DFT results

- Al<sub>2</sub>Ba<sub>2</sub>Ge<sub>2</sub>P (space group C2/m, monoclinic): r²SCAN interband ε2 (3 eV) 14, interband ε2 (5 eV) 9.3
- CsCo2Se3 (space group Cmcm): r²SCAN+rVV10 mean Bader basin volume (Cs) 36.1 Å³, mean Bader basin volume (Co) 12.7 Å³, mean Bader basin volume (Se) 32.4 Å³
- La8Ni2Rh (space group C2/m): r²SCAN magnetisation 0.040 T, spin polarisation at Fermi level 9 %
- InPd<sub>2</sub>Ba<sub>5</sub> (space group I4/mcm, tetragonal): r²SCAN computed band gap 0.00 eV
- SrPd4As3 (space group P4/mmm): r²SCAN mean Bader charge (Sr) 1.42 e, mean Bader charge (Pd) -0.18 e, mean Bader charge (As) -0.24 e
- 4H-SiC, complex of substitutional Cl on the C site and a vacant C site: r²SCAN (remark: Cl_C–v_C(+4) may not be converged) transition level above valence band (+4/+3) -0.30 eV
- CuPd<sub>2</sub>Ba<sub>8</sub> (space group C2/m, monoclinic): r²SCAN+rVV10 magnetisation 0.009 T, spin polarisation at Fermi level -8 %
- MoWTe<sub>3</sub>Se (space group P3m1, trigonal): r²SCAN and r²SCAN+rVV10 electronic permittivity 14.5, ionic permittivity 0.80, refractive index 3.81, birefringence 1.394, reflectance below the gap 0.341, electronic polarisability 28.5 Å³ per formula unit
- FeHf<sub>3</sub>Si<sub>3</sub> (space group C2/m, monoclinic): r²SCAN mean Bader charge (Hf) 1.43 e, mean Bader charge (Fe) -0.61 e, mean Bader charge (Si) -1.23 e
- AlKSiO<sub>4</sub> (space group I-4, tetragonal): r²SCAN onset of strong absorption (10 per μm) 7.349 eV, reflectance at 589 nm 4.261 %, refractive index at 589 nm 1.520, extinction coefficient at 589 nm 0.000, refractive index at 193 nm 1.708, extinction coefficient at 193 nm 0.004 [experiment: AlKSiO4 (kalsilite, P63): refractive index 1.541 (at 589 nm)]
- amorphous Si0.7Y0.3O1.85 on 4H-SiC: r²SCAN with hybrid band edges (remark: a learned potential made the glass) hole barrier 2.711 eV
- W3Rh5 (space group Cmmm): r²SCAN mean Bader basin volume (W) 13.7 Å³, mean Bader basin volume (Rh) 14.8 Å³